Computed values

LiTl9Mn3F24 (Pmm2, #25) by r2SCAN+U → net magnetic moment per formula unit 0.00 μB
ZnC2 (P-6m2, #187) by r2SCAN+rVV10 → net magnetic moment 0.00 μB per formula unit